* Co$_6$CaP$_4$ (P-6m2): DFT (r2SCAN) ΔE$_{hull}$ 35 meV per atom, cohesive energy (E$_{coh}$) 4.60 eV per atom, electronic DOS g(E$_F$) 0.39 per eV per atom, band-structure Sommerfeld coefficient γ$_{band}$ 10.0 mJ/(mol K²), mass density 6.72 g cm⁻³